Calculated properties

According to r2SCAN+rVV10, C7H2Ag2O6 (space group C2/c) has a computed smallest direct band-gap energy Eg,dir of 2.03 eV. According to r²SCAN, the (100) surface of CaCu4In (space group F-43m) has a γ_surf of 1.25 J m⁻². According to HSE06, CrIrLaO6 (space group P-31c, no. 163) has a computed energy gap of 1.28 eV. At the r²SCAN level, AuNbZn2 (space group P4/mmm, no. 123) shows a Drude plasma frequency of 5.61 eV, a square root of the mean-square Fermi velocity of 7.53 ×10⁵ m/s, a product of resistivity and mean free path of 12.5 ×10⁻¹⁶ Ω m², a lowest free-carrier plasma energy of 4.80 eV, a largest principal plasma frequency of 5.97 eV and a ρλ product along the best axis of 10.9 ×10⁻¹⁶ Ω m². According to HSE06, Cs2K2Mg4P3Sb (space group I4mm, no. 107) has a minimum optical phonon frequency ω_min at the Γ point (imaginary modes negative) of 45.89 cm⁻¹. At the r2SCAN+rVV10 level, amorphous Pb46Bi39W15 oxide (remark: a learned potential made the glass; this method failed its lab check; its conductivities tend to be low) shows an Allen–Feldman thermal conductivity κAF at T = 600 K of 0.409 W m-1 K-1. According to r²SCAN, Cm2WN4 (space group Fddd, no. 70) has an average electron effective mass of 0.40 m_0. According to r2SCAN+U, nickel carbonate (NiCO3) (space group R-3c, no. 167) has an average electron effective mass of 5.50 m_0. According to r2SCAN+rVV10 with HSE06 band edges, Li on Hg's site in stannite Cu2HgSiTe4 (space group I-42m) (in the growth that favours it most) has an E_form at the VBM (q = 0) of 0.48 eV and an E_form at the VBM (q = -1) of 0.51 eV. According to a hydrogen-like model (on r2SCAN's band mass), Cd on Al's site in CuAlTe2 (space group I-42d) (remark: a hydrogen-like estimate) has an acceptor energy level EA measured from the top of the valence band of 0.06 eV and a deepest defect level measured from the nearest band edge of 0.06 eV. According to HSE06, a Hg3MgS4(110) slab (space group P-43m, no. 215) (terminated by a half-occupied layer of Hg2S2 over MgHgS2, from the bulk band edges) has a surface ionization potential (IP) of 7.50 eV. According to TM, C14H16N2Se6 (space group P-1, no. 2) (at 4 GPa) has a directional harmonic mean hole mass ⟨1/mh*⟩⁻¹ of 2.183 m_0. At the r2SCAN+rVV10 level, Fm-3m Li2Te(111) on I4/mmm La2O2Te(103) shows a work of separation of 0.668 J m⁻², a minimum distance across the interface d_min of 1.86 angstrom and an interface dipole of -0.181 eV. According to r²SCAN, GeMg2Rh2 (space group Immm, no. 71) has a heat of formation of -0.53 eV per atom. At the PBEsol level, a neutral Sn vacancy defect in Ba3O9PbSn2 (space group P-3m1, no. 164) (30-atom cell, μi = μi(pure element)) shows an energy of formation of 11.18 eV. According to Meep, on r2SCAN, Bi2MnY6 (space group P-62m, no. 189) has a wire-grid PER at 193 nm of 16.6 dB and a wire grid polarizer transmission (193 nm) of 28 %.